According to r2SCAN, the Hf-Cu-Sn compound Hf<sub>3</sub>Cu<sub>4</sub>Sn<sub>4</sub> (space group I-42m) has an interband absorption edge of 0.61 eV, a solar-weighted absorptance of an optically thick sample of 48 %, a visible transmittance T<sub>vis</sub> at a film thickness of 10 nm of 24 %, a spectral width of the indefinite-permittivity range of 0.00 eV and an average interband ε₂ between 800 and 2500 nm of 16.